First-principles data

Calculations on orthorhombic Rb2LiBi in No. 63 with DFT-HSE06 yield a computed direct gap E_g,dir of 0.993 eV.
Calculations on tetragonal CaAlO2 in No. 88 with DFT-r2SCAN yield an E_f of -2.8 eV per atom.
Calculations on Rh(001) on AlN(11−20) (wurtzite structure) with r2SCAN+rVV10 with HSE06 band edges yield an n-type barrier height of 3.33 eV.
With DFT-r2SCAN, we obtain for hexagonal Rb2Si4O9 in No. 176 a cell volume per atom of 13 Å³ per atom.
Calculations on tetragonal V5Sb4 in No. 87 with DFT-r2SCAN yield a modulus of rigidity (G) of 38.7 GPa, a Young's modulus E of 96.5 GPa, a Poisson's ratio ν of 0.25, a mass density of 6.68 g/cc, a bulk modulus −V(∂P/∂V) of 63.4 GPa and a universal elastic anisotropy index of 0.47.
Calculations on wurtzite-derived Mg2PN3 (uniaxially strained by -2.4% along [010]) with HSE06+BSE yield an exciton binding energy (lowest direct state) of 0.534 eV, an energy of the lowest optically active exciton of 5.348 eV and a n(589 nm) with excitonic effects of 2.103.
Calculations on monoclinic POF in No. 4 (uniaxially strained by +3.6% along [001]) with PET-MAD-S 1.6+D3(BJ) (machine-learned potential) yield a cell volume per atom of 15 Å³ per atom.
Calculations on TaNi7 in P-6m2 with DFT-r2SCAN yield a 11 component of the elastic stiffness tensor in Voigt notation of 359 GPa, a 12 component of the elastic stiffness tensor in Voigt notation of 182 GPa, a 13 component of the elastic stiffness tensor in Voigt notation of 146 GPa, a 33 component of the elastic stiffness tensor in Voigt notation of 389 GPa and a 44 component of the elastic stiffness tensor in Voigt notation of 66.6 GPa.